Simulation summary

a-Si-Hf-Al-O (cation ratio Si:Hf:Al = 40:34:26) by r²SCAN+rVV10 (remark: a learned potential made the glass) -> dens. 4.807 g/cc, modulus of elasticity 93.223 GPa, avg. CN of cations 4.781, average bond distance 1.867 Å, per-atom formation energy -3.254 eV/atom
Pt2SrP2 [#129] by r2SCAN -> crystallographic density Dx 9.93 g/cc
ZnNdCsTe3 [#63] by r2SCAN -> crystallographic density Dx 5.20 g/cc [experiment: density 5.45 g/cm³ (orthorhombic, 153 K, calculated from X-ray cell)]
a-Hf-Lu-Al-Ta-O (cation ratio Hf:Lu:Al:Ta = 65:15:12:8) by r²SCAN+rVV10 (remark: a learned potential made the glass) -> dens. 8.823 g/cc, modulus of elasticity 146.423 GPa, avg. CN of cations 6.171, average bond distance 2.093 Å, per-atom formation energy -3.631 eV/atom
a-Ta-Al-Bi-O (cation ratio Ta:Al:Bi = 59:28:13) by r²SCAN+rVV10 (remark: a learned potential made the glass) -> mass density ρm 6.70 g/cc
Nb2Se2S [#11] by r2SCAN -> crystallographic density Dx 6.28 g/cc, energy above the convex hull of competing phases 38 meV atom⁻¹, atomisation energy per atom 5.28 eV/atom, density of states at the Fermi level 0.37 per eV per atom
amorphous germanium-tellurium-sulfur (46 at.% Ge, 5 at.% Te and 49 at.% S) by r²SCAN+rVV10 (remark: a learned potential made the glass) -> mass density ρm 3.67 g/cc
SnAlPd6Si [#174] by PBEsol -> crystallographic density Dx 10.00 g/cc, density of states at the Fermi level 0.33 per eV per atom
Ga4Zn2La3 [#12] by r2SCAN -> crystallographic density Dx 6.40 g/cc
NbWRhCu [Pmm2] by r2SCAN -> crystallographic density Dx 12.55 g/cc, nearest-neighbor distance averaged over all atoms 2.714 Å, a 2.733 Å, lattice parameter b 4.448 Å, c 4.825 Å, ⟨dNN⟩ (Rh site, 12-fold coordination) 2.744 Å
Sc4CuBi2 [P-4m2] by r²SCAN+rVV10 -> crystallographic density Dx 7.00 g/cc, energy above the convex hull of competing phases 166 meV atom⁻¹, atomisation energy per atom 4.18 eV/atom, density of states at the Fermi level 0.52 per eV per atom
a-(Sn0.74Hf0.26)O2 by r²SCAN+rVV10 (remark: a learned potential made the glass) -> dens. 7.318 g/cc, modulus of elasticity 131.512 GPa, avg. CN of cations 6.044, average bond distance 2.082 Å, per-atom formation energy -2.241 eV/atom
CuB2O4 [P42/mnm] by r²SCAN+U -> crystallographic density Dx 4.34 g/cc, energy above the convex hull of competing phases 149 meV atom⁻¹ [experiment: CuB2O4 (tetragonal, I-42d): density 3.859 g/cm³]
Ca2PbO4 [Pbam] by r2SCAN -> crystallographic density Dx 6.04 g/cc, energy above the convex hull of competing phases -41 meV atom⁻¹, atomisation energy per atom 4.97 eV/atom
amorphous Si61Y39 oxynitride with 20% N by r²SCAN+rVV10 (remark: a learned potential made the glass) -> mass density ρm 3.70 g/cc
AgGa2As [I4/mcm] by r²SCAN+rVV10 -> crystallographic density Dx 7.33 g/cc, energy above the convex hull of competing phases 423 meV atom⁻¹, atomisation energy per atom 2.88 eV/atom, density of states at the Fermi level 0.32 per eV per atom